DFT results

ZnCo2S4 (Pmn21)
functional: r2SCAN+rVV10
density: 3.88 g/cm³
cohesive energy: 3.80 eV/atom
states at Fermi level: 0.493 per eV per atom

ZrHCl2 (Cmcm, #63)
functional: r2SCAN, for the best-conducting or the mean polarisation
photon energy at which transitions between bands give an ε2 of 1 for the best-conducting or the mean polarisation: 3.19 eV
energy of the lowest plasmon for the best-conducting or the mean polarisation: 2.28 eV

Mn2TiK4As4 (I-42m, #121)
functional: r2SCANh
computed least direct gap: 1.44 eV
density: 3.36 g/cm³

delafossite RhCuO2 (R-3m, #166), +1.6% (0001) biaxial strain
functional: optB88-vdW
energy relative to the unstrained cell: 3.891 meV/atom
mean in-plane stress, positive in tension: 3.160 GPa

Ba2CaHg2 (I4/mmm)
functional: r2SCAN
net magnetic moment: 0.0 μB/atom

AgMg2La (Fm-3m, #225)
functional: r2SCAN
formation energy: -0.1 eV/atom

rock-salt scandium arsenide (Fm-3m, #225)
functional: CHGNet 0.3.0 (machine-learned potential)
shear modulus (Hill average): 24.94 GPa
Young's modulus (Hill average): 67.63 GPa
elastic constant C11: 123.9 GPa
elastic constant C12: 55.48 GPa
elastic constant C44: 20.14 GPa
Poisson's ratio (Hill average): 0.356

ZnK4P2 (R-3m, #166)
functional: r2SCAN+rVV10
net magnetic moment: 0.0 μB/atom